DFT results

Compound & Space group & Case & Functional & Remark & Result \\
\hline
Al-N glass (50 at.% N, balance Al) & - & Nb on the Al site & hybrid DFT (HSE06) & this method failed its lab check in oxides; a learned potential made the glass; often metastable & σ of ε(0/-1) − E_VBM over sites 0.32 eV \\
BiAmO3 & C2/m & - & DFT (r2SCAN) & - & main component V_zz of the EFG tensor at Bi -50.7 ×10²¹ V/m²; electric field gradient asymmetry η at the bismuth nucleus 0.18; magnitude of the Bi quadrupole coupling constant 518 MHz; highest NQR transition frequency for Bi 86.0 MHz \\
TiNi2B4 & Immm & - & DFT (r2SCAN) & - & interband ε_2 at 0.5 eV 41; interband ε_2 at 0.75 eV 33; interband ε_2 at 1 eV 27; interband ε_2 at 1.25 eV 25; interband ε_2 at 1.5 eV 28; interband ε_2 at 2 eV 23 \\
Nd3Mn4Sn4 & Immm & - & DFT (r2SCAN) & - & ρ × λ (worst axis) 42.4 ×10⁻¹⁶ Ω m² \\